DFT results

orthorhombic ZrIrB4 [No. 55] / r2SCAN / E_f -0.55 eV atom⁻¹
InGa3TlSb5 [R3m] / WC (remark: doubtful: it includes the strain energy of another functional's geometry) / E_f -0.02 eV atom⁻¹
A15 V3Sn [Pm-3n] / BEEF-vdW, with its ensemble's spread / E_f -0.04 eV atom⁻¹; vs expt.: formation enthalpy -66.9 kJ/mol, or -0.173 eV/atom (cubic, 298 K)
hexagonal Nb2IrAl3 [No. 194] / r2SCAN / E_f -0.72 eV atom⁻¹
cubic Cs2NaSmBr6 [No. 225] / r2SCAN+rVV10 / E_f -2.09 eV atom⁻¹
monoclinic MnIn2Se2S2 [No. 5] / r2SCAN+rVV10 / E_f -0.79 eV atom⁻¹
monoclinic CsLaGeSe4 [No. 4] / r2SCAN+rVV10 / E_f -1.43 eV atom⁻¹
Sc3Mn2Ag [P4/mmm] / HSE06 (remark: doubtful: it relaxed to a cell whose proportions differ from the given one's by over 8%) / E_f -0.14 eV atom⁻¹